Calculated properties

Calculations on BaMnO3 [P63mc, No. 186] with vdW-DF2 yield a spin magnetic moment of Mn of 2.26 Bohr magnetons. Experiment gives BaMnO3 (hexagonal, P63/mmc) an ordered moment of 3 μB (for Mn, 1.8 K).

With RPBE, we obtain for cubic perovskite TlMnCl3 [Pm-3m, No. 221] a spin magnetic moment of Mn of 4.37 Bohr magnetons. Measurements on TlMnCl3 (phase not stated) find an ordered moment of 4.7 μB (for Mn, 4.2 K, neutron diffraction).

With r2SCAN, we obtain for MnPd [Pm-3m, No. 221] a spin magnetic moment of Mn of 4.13 Bohr magnetons. Measurements on MnPd (P4/mmm) find an ordered moment of 4.4 μB (for Mn, neutron diffraction).